Task: estimate the DFT (r2SCAN) result for Sr3DyRhO6 (space group No. 167).
Answer: splitting of the top two valence bands 0.00 eV

Task: estimate the DFT (r2SCAN) result for NASICON Na4Zr2Si3O12.
Answer: splitting of the top two valence bands 0.03 eV

Task: estimate the r²SCAN+rVV10 result for K2AgPSe4 (space group No. 70).
Answer: splitting of the top two valence bands 0.08 eV

Q: What does DFT (r2SCAN) give for Na2SrHfS4 (space group No. 10)?
A: The splitting of the top two valence bands is 0.18 eV.

Task: estimate the r²SCAN+rVV10 result for Sb2TeSe2 (space group R3m).
Answer: splitting of the top two valence bands 0.63 eV

Q: What does r²SCAN+rVV10 give for K2TlDyI6 (space group No. 146)?
A: The splitting of the top two valence bands is 0.33 eV.

Q: What does DFT (r2SCAN) give for KZnUN3 (space group No. 11)?
A: The splitting of the top two valence bands is 0.42 eV.

Task: estimate the DFT (r2SCAN) result for RbIrS2 (space group No. 166).
Answer: splitting of the top two valence bands 0.65 eV

Task: estimate the r²SCAN+rVV10 result for K3ZnBr5 (space group I4/mcm).
Answer: splitting of the top two valence bands 0.10 eV

Task: estimate the r²SCAN+rVV10 result for SrCaZnBi2 (space group No. 36).
Answer: splitting of the top two valence bands 0.06 eV

Task: estimate the r²SCAN+rVV10 result for Cs3Sb2Br9 (space group P-3m1).
Answer: splitting of the top two valence bands 1.29 eV

Task: estimate the DFT (r2SCAN) result for CaCu2(P2O7)2 (space group No. 2).
Answer: splitting of the top two valence bands 0.03 eV

Q: What does DFT (r2SCAN) give for Ba2VO2F5 (space group No. 2)?
A: The splitting of the top two valence bands is 0.05 eV.

Q: What does DFT (r2SCAN) give for K2SmMoO4(PO4) (space group No. 73)?
A: The splitting of the top two valence bands is 0.00 eV.

Task: estimate the r²SCAN+rVV10 result for Sr2PbTe3 (space group No. 71).
Answer: splitting of the top two valence bands 0.13 eV

Q: What does r²SCAN+rVV10 give for C8H20N2O4 (space group P-1)?
A: The splitting of the top two valence bands is 0.00 eV.

Q: What does DFT (r2SCAN) give for magnesium borohydride (space group No. 22)?
A: The splitting of the top two valence bands is 0.16 eV.

Task: estimate the r²SCAN+rVV10 result for Sn2OF2 (space group C2/m).
Answer: splitting of the top two valence bands 0.21 eV

Q: What does r²SCAN+rVV10 give for K2Hg3Br8 (space group No. 12)?
A: The splitting of the top two valence bands is 0.15 eV.

Task: estimate the DFT (r2SCAN) result for černýite (copper cadmium tin sulfide).
Answer: splitting of the top two valence bands 0.00 eV

Task: estimate the r²SCAN+rVV10 result for C4H7NO6P2S2 (space group No. 2).
Answer: splitting of the top two valence bands 0.25 eV

Task: estimate the r²SCAN+rVV10 result for NaSr2InCl8 (space group No. 10).
Answer: splitting of the top two valence bands 0.04 eV

Task: estimate the r²SCAN+rVV10 result for La3NSe3 (space group No. 12).
Answer: splitting of the top two valence bands 0.54 eV

Q: What does r²SCAN+rVV10 give for Rb2Ni3Te4 (space group No. 69)?
A: The splitting of the top two valence bands is 0.52 eV.

Task: estimate the DFT (r2SCAN) result for NbO(AsO4) (space group No. 62).
Answer: splitting of the top two valence bands 0.00 eV

Task: estimate the r²SCAN+rVV10 result for CsPb3Cl7 (space group No. 12).
Answer: splitting of the top two valence bands 0.00 eV

Task: estimate the DFT (r2SCAN) result for Sr2TaN3 (space group No. 63).
Answer: splitting of the top two valence bands 0.37 eV

Q: What does r²SCAN+rVV10 give for C11H12O7S (space group P21/m)?
A: The splitting of the top two valence bands is 0.00 eV.

Q: What does DFT (r2SCAN) give for Rb2ZrW3O12 (space group No. 5)?
A: The splitting of the top two valence bands is 0.00 eV.

Task: estimate the r²SCAN+rVV10 result for Cs2CdPH (space group No. 11).
Answer: splitting of the top two valence bands 0.00 eV

Task: estimate the r²SCAN+U result for Li5CoF8 (space group Cmmm).
Answer: splitting of the top two valence bands 0.02 eV

Task: estimate the r²SCAN+rVV10 result for SiI2Br (space group No. 12).
Answer: splitting of the top two valence bands 0.01 eV